Simulation summary

Sc2BiS (R-3m) by SCAN => cell volume (hexagonal axes) 261.2 Å³, number of formula units Z 3
Mg2Zn2Se3Te (P3m1) by r2SCAN meta-GGA => volume of the conventional unit cell 208.1 Å³, number of formula units Z 1, volume per atom 26.01 Å³
ZnSiN2 (R-3m) by r2SCAN meta-GGA => cell volume V (hexagonal axes, Z = 3) 102.8 Å³
MgCd4S5 (R3m) by r2SCAN meta-GGA => cell volume V (hexagonal axes) 745.1 Å³, number of formula units Z 3